DFT results

crystal; space group; functional; result
RhPtZnAl; P4mm; r²SCAN; "field gradient Vzz (Rh) 0.53 ×10²¹ V/m²; field gradient's asymmetry (Rh) 0.00; field gradient Vzz (Zn) 0.46 ×10²¹ V/m²; field gradient's asymmetry (Zn) 0.00; quadrupole coupling size (Zn) 1.36 MHz; highest NQR line (Zn) 0.407 MHz"
BaSiTeO6; No. 149; r²SCAN; "field gradient Vzz (Ba) -18.3 ×10²¹ V/m²; field gradient's asymmetry (Ba) 0.00; quadrupole coupling size (Ba) 104 MHz; highest NQR line (Ba) 52.1 MHz; field gradient Vzz (Si) 0.039 ×10²¹ V/m²; field gradient's asymmetry (Si) 0.00"